Simulation summary

r2SCAN+SOC run on monoclinic Rb2ZrBr8 (C2/m) finished: valence spin splitting = 0.00 meV, valence spin splitting coefficient α = 0.00 eV Å, conduction spin splitting = 0.00 meV, conduction spin splitting coefficient α = 0.00 eV Å
r2SCAN+SOC run on RbTa3O6(SeO3)2 (P-3m1) finished: valence spin splitting = 0.00 meV, valence spin splitting coefficient α = 0.00 eV Å, conduction split off energy = 0.42 eV, conduction spin splitting = 0.00 meV, conduction spin splitting coefficient α = 0.00 eV Å
r2SCAN+SOC run on BaAu2GeSe4 (I222) finished: valence spin splitting = 26 meV, valence spin splitting coefficient α = 0.30 eV Å, conduction spin splitting = 5 meV, conduction spin splitting coefficient α = 0.15 eV Å
r2SCAN+SOC run on monoclinic NH4Sc(NH3)F4 (C2) finished: valence spin splitting = 0.00 meV, conduction spin splitting = 0.00 meV
r2SCAN+SOC run on monoclinic AgGaTeS (Cc) finished: valence spin splitting = 22 meV, valence spin splitting coefficient α = 0.56 eV Å, conduction spin splitting = 10 meV, conduction spin splitting coefficient α = 0.53 eV Å
r2SCAN+SOC run on rhombohedral NaCdBr3 (R-3) finished: valence spin splitting = 0.00 meV, valence spin splitting coefficient α = 0.00 eV Å, conduction spin splitting = 0.00 meV, conduction spin splitting coefficient α = 0.00 eV Å
r2SCAN+SOC run on monoclinic Sn3Se2I2 (C2/m) finished: valence spin splitting = 0.00 meV, valence spin splitting coefficient α = 0.00 eV Å, conduction spin splitting = 0.00 meV, conduction spin splitting coefficient α = 0.00 eV Å
r2SCAN+SOC run on monoclinic GaH2P3O10·2H2O (P2/c) finished: valence spin splitting = 0.00 meV, valence spin splitting coefficient α = 0.00 eV Å, conduction spin splitting = 0.00 meV, conduction spin splitting coefficient α = 0.00 eV Å
r2SCAN+SOC run on monoclinic C18H13NO (C2/c) finished: valence spin splitting = 0.00 meV, valence spin splitting coefficient α = 0.00 eV Å, conduction spin splitting = 0.00 meV, conduction spin splitting coefficient α = 0.00 eV Å
r2SCAN+SOC run on schiavinatoite (NbBO4) finished: valence spin splitting = 0.00 meV, valence spin splitting coefficient α = 0.00 eV Å, conduction spin splitting = 0.00 meV, conduction spin splitting coefficient α = 0.00 eV Å
r2SCAN+SOC run on CsPaB2O6 (Pmn21) finished: valence spin splitting = 0.00 meV, valence spin splitting coefficient α = 0.14 eV Å, conduction spin splitting = 0.00 meV, conduction spin splitting coefficient α = 0.06 eV Å
r2SCAN+SOC run on monoclinic InIrSe3 (C2/m) finished: valence spin splitting = 0.00 meV, valence spin splitting coefficient α = 0.00 eV Å, conduction spin splitting = 0.00 meV, conduction spin splitting coefficient α = 0.00 eV Å
r2SCAN+SOC run on monoclinic potassium selenate tellurate (C2/c) finished: valence spin splitting = 0.00 meV, valence spin splitting coefficient α = 0.00 eV Å, conduction spin splitting = 0.00 meV, conduction spin splitting coefficient α = 0.00 eV Å
r2SCAN+SOC run on KH2PO4 (I-42d) finished: valence spin splitting = 12 meV, conduction spin splitting = 0.00 meV
r2SCAN+SOC run on SrSnO3 (R-3c) finished: valence spin splitting = 0.00 meV, valence spin splitting coefficient α = 0.00 eV Å, conduction spin splitting = 0.00 meV, conduction spin splitting coefficient α = 0.00 eV Å
r2SCAN+SOC run on orthorhombic silicon diselenide finished: valence spin splitting = 0.00 meV, valence spin splitting coefficient α = 0.00 eV Å, conduction spin splitting = 0.00 meV, conduction spin splitting coefficient α = 0.00 eV Å